Crystal	Symmetry	Method	Result
monoclinic KGdSiTe4	P2_1, monoclinic	r2SCAN+rVV10	unit cell volume 481.2 Å³; number of formula units Z 2
tetragonal LaOs2Ga2C	P4/mmm, tetragonal	OFR2	unit-cell volume 95.78 Å³; number of formula units Z 1; volume per atom 15.96 Å³
hexagonal Nb2MoS4Se2	P-6m2, hexagonal	r2SCAN+rVV10	unit cell volume (Z = 1) 184.1 Å³
cadmium silicon diphosphide chalcopyrite	-	BLYP	cell volume 364.5 Å³; number of atoms in the cell 16
tetragonal MnPd3Ga2	P4/mmm, tetragonal	PET-OMat-S (machine-learned potential)	conventional cell volume 90.33 Å³; number of formula units Z 1; volume per atom 15.06 Å³
SrZnBiH	P3m1	PET-OMat-S (machine-learned potential)	unit cell volume 92.25 Å³; number of atoms in the cell 4
rhombohedral AuAlO2	R3m, rhombohedral	vdW-DF2	conventional cell volume (hexagonal axes, Z = 3) 173.7 Å³
Ba2SnGeF8	P4mm	r2SCAN+rVV10	conventional cell volume 193.4 Å³; number of atoms in the cell 12
CuS	F-43m	SevenNet-l3i5 (machine-learned potential)	cell volume V (Z = 4) 140.4 Å³; volume per atom 17.55 Å³
Y2NiIn8	P4/mmm	r2SCAN	cell volume 253.4 Å³; number of formula units Z 1
monoclinic FeCo3B4	Pm, monoclinic	r2SCAN	cell volume V (8 atoms) 61.44 Å³
orthorhombic Ga3InNAs3	Pmm2, orthorhombic	HISS	unit cell volume 161.6 Å³; number of atoms in the cell 8
orthorhombic ThNi3	Pmma, orthorhombic	r2SCAN+rVV10	unit cell volume (Z = 2) 121.6 Å³
orthorhombic NaLi2Sb	Amm2, orthorhombic	PBEsol	cell volume (8 atoms) 239.0 Å³
Na2LiTeF	P4/mmm	HSE06	unit cell volume 94.15 Å³; number of atoms in the cell 5
MnP-type palladium monogermanide	-	r2SCAN	volume of the unit cell (Z = 4) 129.1 Å³
triclinic C8H22N2O20	P-1, triclinic	CHGNet 0.3.0+D3(BJ) (machine-learned potential)	unit cell volume 440.6 Å³; number of atoms in the cell 52; volume per atom 8.473 Å³
La5NiZn4	P4/mmm	r2SCAN	volume of the conventional unit cell (Z = 1) 255.2 Å³
tetragonal ZrGa2Al	I-4m2, tetragonal	HSE03+SOC	cell volume V (Z = 2) 138.9 Å³
monoclinic NaSbTeSe	P2/m, monoclinic	PBEsol	cell volume (8 atoms) 226.5 Å³
hexagonal vanadium(II) sulfide (VS)	P-6m2, hexagonal	LDA	unit cell volume (2 atoms) 25.01 Å³
tetragonal potassium metaniobate (KNbO3)	P4mm, tetragonal	TM	cell volume V 65.14 Å³; number of formula units Z 1
tetragonal Cd2Hg3Se5	I-4m2, tetragonal	PBEsol	unit cell volume 573.1 Å³; number of formula units Z 2
Ta7Ir6	R-3m	r2SCAN	unit cell volume (hexagonal axes, Z = 3) 639.6 Å³